Within r2SCAN, Ca5Zn4 (space group P2_1/c, No. 14) is found to have a V/N of 28 Å³/atom.

C2H16B9N (space group P2_1, No. 4) was studied in r2SCAN+rVV10, where its electron band mass equals 2.20 m_e.